formula & case & method & net spin moment of the cell [μB] & largest spin moment on one atom [μB] \\
\hline
chalcopyrite cadmium germanium phosphide & Co substituting for Ge, on 1 of 8 sublattice sites & optPBE-vdW & 0.998 & 0.586 \\
2H β-CuCNS & Hf substituting for Cu, on 1 of 8 sublattice sites & optB86b-vdW & 3 & 1.114 \\